compound; functional; remark; result; observed
SiO2/3C-SiC(001) insulator-semiconductor interface; r2SCAN with dielectric-dependent hybrid r2SCAN band edges; "a learned potential made the glass; this method missed its lab check"; "valence-band offset ΔEv (barrier for holes from 3C-SiC into SiO2) 3.66 eV; IPE threshold 6.01 eV"; the interface of SiO2 with SiC (3C): valence band offset = 2.9 eV (SiC's edge is the higher)
W(110)/1L Bi2Se3 junction; r2SCAN+rVV10 with HSE06 band edges; "the sheet didn't stay whole; this method failed a lab check: a barrier's change between two contacts, against spectra"; ΦBp 1.344 eV; -
amorphous B0.6Al0.4O1.5 on GaN; r2SCAN with hybrid band edges; a learned potential made the glass; valence-band offset ΔEv (barrier for holes from GaN into B0.6Al0.4O1.5) 1.485 eV; -
film of largely disordered Mg3Nb on ZrO2, with 7 interfacial O atoms per nm²; r2SCAN with HSE06 band edges; "a learned potential made the glass; doubtful"; ΦBp 4.432 eV; -